* monoclinic Ba2RhPd in P21/m: DFT-r2SCAN plasma energy 2.92 eV, rms electron group velocity at EF 3.99 ×10⁵ m/s, ρλ 24.4 ×10⁻¹⁶ Ω m², ħω_p,min 1.88 eV, maximum plasma energy ħω_p 4.26 eV, product of resistivity and electron mean free path along the most favourable axis 11.2 ×10⁻¹⁶ Ω m²
* hexagonal CaAs2O6 in P63/mcm, (10-10) face: DFT-r2SCAN surface formation energy 1.1 J m⁻²
* hexagonal tin selenide in P63mc: DFT (LDA) lowest ω_opt(Γ) (< 0 if imaginary) 22.53 cm^-1
* trigonal sodium sulfite in P-3: DFT-r2SCAN elastic stiffness constant C11 102 GPa, elastic stiffness constant C12 37.7 GPa, elastic stiffness constant C13 24.4 GPa, elastic stiffness constant C33 62.6 GPa, elastic stiffness constant C44 15.5 GPa, elastic stiffness constant C14 2.2 GPa